Calculated properties

| crystal | space group | functional | result |
|---|---|---|---|
| cobalt monoarsenide | P6₃/mmc, No. 194 | SevenNet-l3i5 (machine-learned potential) | unit cell volume (Z = 2) 55.25 Å³ |
| YInAl₂N₄ | C2/m, No. 12 | r2SCAN | cell volume 174.6 Å³; number of atoms in the cell 16 |
| Ni2Sc2O5 | P-3m1 | r2SCAN+U | unit cell volume 101.5 Å³; number of atoms in the cell 9 |
| Hf₂SnN₄ | Fd3̄m, No. 227 | r2SCAN+rVV10 | unit-cell volume 737.0 Å³; number of formula units Z 8 |
| Ge₃SnSe₂Te₂ | P4mm, No. 99 | mBEEF | conventional cell volume 209.6 Å³; number of formula units Z 1 |
| Cs13Rb | R-3 | r2SCAN | cell volume (hexagonal axes, Z = 3) 5125 Å³ |
| CoFeScO4 | R3m | r2SCAN+U | unit cell volume (hexagonal axes) 241.7 Å³; number of formula units Z 3; volume per atom 11.51 Å³ |
| beryllium telluride | R3̄m, No. 166 | r2SCAN+D3(BJ) | unit cell volume (hexagonal axes, Z = 6) 280.3 Å³; volume per atom 23.36 Å³ |